Computed values

- ScAsO4 (Cmcm): r²SCAN Sc-projected mean phonon frequency 264 cm⁻¹, As-projected mean phonon frequency 332 cm⁻¹, O-projected mean phonon frequency 468 cm⁻¹
- pyrochlore Ca2Ta2O7: r²SCAN Ca-projected mean phonon frequency 181 cm⁻¹, Ta-projected mean phonon frequency 175 cm⁻¹, O-projected mean phonon frequency 433 cm⁻¹
- MgCo6P4 (P-6m2): r²SCAN Mg-projected mean phonon frequency 236 cm⁻¹, Co-projected mean phonon frequency 230 cm⁻¹, P-projected mean phonon frequency 349 cm⁻¹
- KCr3S5 (C2/m): r²SCAN K-projected mean phonon frequency 108 cm⁻¹, Cr-projected mean phonon frequency 230 cm⁻¹, S-projected mean phonon frequency 263 cm⁻¹